formula & symmetry & functional & result \\
\hline
La2 S1 Se2 & C2/m & AM05 & volume of the conventional unit cell (20 atoms) 663.6 Å³ \\
Hf4GaN2 & P63/mmc & r²SCAN & volume of the conventional unit cell (Z = 2) 216.3 Å³ \\
rhombohedral germanium telluride & - & LDA & volume of the conventional unit cell (hexagonal axes, Z = 3) 152.2 Å³; volume per atom 25.37 Å³ \\
Au2 Cs3 P2 Rb1 & Pm & r2SCAN+SOC & volume of the conventional unit cell 274.4 Å³; number of formula units Z 1 \\
Cs4Pb4I9Br3 & Pm & HSE06 & volume of the conventional unit cell 915.1 Å³; number of formula units Z 1 \\
AsGa3N4 & P3m1 & PET-OMat-S+D3(BJ) (machine-learned potential) & volume of the conventional unit cell (Z = 1) 100.2 Å³; volume per atom 12.53 Å³ \\
SbSe2 & C2/m & r2SCAN+D3(BJ) & volume of the conventional unit cell 657.8 Å³; number of atoms in the cell 24 \\
Au2B & Pnnm & BLYP & volume of the conventional unit cell 101.5 Å³; number of atoms in the cell 6 \\
Nb2 Si1 & I4/mcm & PBEsol & volume of the conventional unit cell 191.6 Å³; number of atoms in the cell 12 \\
Mo1 N2 Zr1 & P4/mmm & revTPSS & volume of the conventional unit cell (Z = 1) 44.21 Å³ \\
Ta & Im-3m & MACE-MPA-0 (machine-learned potential) & volume of the conventional unit cell 36.55 Å³; number of atoms in the cell 2 \\
Cu1 Ir4 La2 Si3 & P-4m2 & r²SCAN & volume of the conventional unit cell 175.8 Å³; number of formula units Z 1 \\